Simulation summary

## GaCrO₃ [C2/m]
r2SCAN results
volume of the conventional unit cell: 210.8 Å³
number of atoms in the cell: 20

## NbW2Al6 [C222]
PET-MAD-S 1.6 (machine-learned potential) results
volume of the conventional unit cell: 280.8 Å³
number of atoms in the cell: 18
volume per atom: 15.60 Å³

## Cu3Ag [I4/mmm]
HSEsol results
volume of the conventional unit cell (Z = 2): 103.2 Å³

## LiInS₂ [P3m1]
PET-OMat-S (machine-learned potential) results
volume of the conventional unit cell: 83.65 Å³
number of atoms in the cell: 4
volume per atom: 20.91 Å³